Calculated properties

With r²SCAN with HSE06 band edges, we obtain for a missing Hf atom in ordered Hf0.5Ti0.5O2 (#88) a unpaired electrons (charge +4) of 0.00, a unpaired electrons (charge +3) of 1, a unpaired electrons (charge +2) of 0.00, a unpaired electrons (charge +1) of 1 and a unpaired electrons (charge -4) of 0.00.